Computed values

Compound & Space group & Functional & Rms displacement at 298 K (O, a) [Å] & Rms displacement at 298 K (O, b) [Å] & Rms displacement at 298 K (O, c) [Å] \\
\hline
monoclinic NbLi2O3 & No. 12 & r2SCAN & 0.079 & 0.077 & 0.079 \\